formula; space group; theory; remark; result
BaFeRhP2; I-4m2; AM05; -; conventional cell volume (Z = 2) 184.0 Å³
wurtzite HgTe; -; DFT-PBEsol; -; "conventional cell volume 138.0 Å³; number of atoms in the cell 4"
cubic CdF2; -; DFT (LDA); -; "conventional cell volume 150.2 Å³; number of atoms in the cell 12"
SnWO4; Pnna; r2SCAN+rVV10; -; conventional cell volume (Z = 4) 325.0 Å³
tetragonal Hf4O5; I4/m; DFT-PBEsol; -; conventional cell volume (Z = 2) 207.8 Å³
cubic Ba2MgSbO6; Fm-3m; vdW-DF2; -; "conventional cell volume 591.3 Å³; number of formula units Z 4; volume per atom 14.78 Å³"
half-Heusler LiZnAs; -; DFT-r2SCAN; -; "conventional cell volume 206.0 Å³; number of atoms in the cell 12; volume per atom 17.17 Å³"
NaBiZr2O6; C2/m; MACE-MPA-0 (machine-learned potential); -; "conventional cell volume 355.9 Å³; number of atoms in the cell 20"
Nd2PdGeRu2O12; P312; r2SCAN+rVV10; -; "conventional cell volume (18 atoms) 229.3 Å³; volume per atom 12.74 Å³"
PdAu2; I4/mmm; EAM (force field); -; "conventional cell volume (6 atoms) 97.28 Å³; volume per atom 16.21 Å³"
hexagonal SmAuSn; P63mc; MACE-MPA-0 (machine-learned potential); -; conventional cell volume (Z = 2) 149.5 Å³
rhombohedral In3B2P2Sb3; R3m; DFT-HSE06; -; conventional cell volume (hexagonal axes, Z = 3) 735.7 Å³
Cu10AlPt; P-62m; revTPSS; -; "conventional cell volume 143.2 Å³; number of formula units Z 1"
Zn2Ru2O7; P-31m; DFT-r2SCAN; -; "conventional cell volume 167.9 Å³; number of formula units Z 1"
α-Dy2S3; -; r2SCAN+rVV10; -; "conventional cell volume 425.0 Å³; number of atoms in the cell 20"
CeCoInCl6; Pc; r2SCAN+U; -; "conventional cell volume 513.2 Å³; number of atoms in the cell 18"
antiperovskite Mn3GaC; -; DFT-r2SCAN; doubtful; conventional cell volume (Z = 1) 62.80 Å³
tetragonal Ca2As; I4/mmm; DFT-r2SCAN; -; "conventional cell volume 327.6 Å³; number of formula units Z 4; volume per atom 27.30 Å³"
hexagonal Mg5AgAu3; P63/mcm; DFT-r2SCAN; -; "conventional cell volume 327.4 Å³; number of atoms in the cell 18; volume per atom 18.19 Å³"
tetragonal InPS4; I-4; SevenNet-0 (machine-learned potential); -; conventional cell volume (Z = 2) 308.6 Å³
Mn2Ag4GaSi; R-3m; SevenNet-l3i5 (machine-learned potential); -; conventional cell volume (hexagonal axes, Z = 3) 397.6 Å³
Ti2ZnC MAX phase; -; DFT-r2SCAN; -; "conventional cell volume 109.5 Å³; number of formula units Z 2"
cubic NaNb3O8; Pm-3m; DFT-r2SCAN; -; "conventional cell volume 120.2 Å³; number of formula units Z 1; volume per atom 10.02 Å³"
Pb2Zn2SSe3; Cm; MACE-MPA-0 (machine-learned potential); -; "conventional cell volume 391.6 Å³; number of formula units Z 2"
chalcopyrite CuBSe2; -; MS1; -; conventional cell volume (16 atoms) 268.6 Å³
tetragonal BeCu2; I4/mmm; PET-OMat-S (machine-learned potential); -; "conventional cell volume 62.20 Å³; number of formula units Z 2"
KZnP; P63/mmc; PET-OMat-S+D3(BJ) (machine-learned potential); -; "conventional cell volume 142.5 Å³; number of atoms in the cell 6"
tetragonal Mg2PdH4; I4/mmm; DFT-r2SCAN; -; conventional cell volume (Z = 2) 127.5 Å³
YSc3Al4N8; R-3m; DFT-PBE; -; conventional cell volume (hexagonal axes, Z = 3) 499.7 Å³
tetragonal Ti2AgZn; P4mm; DFT-r2SCAN; -; "conventional cell volume 65.16 Å³; number of atoms in the cell 4; volume per atom 16.29 Å³"
monoclinic LiBeB; P21/m; DFT-r2SCAN; -; "conventional cell volume 63.90 Å³; number of atoms in the cell 6"
monoclinic ScClI2; Cm; HSE06+D3(BJ); -; "conventional cell volume 312.4 Å³; number of formula units Z 2"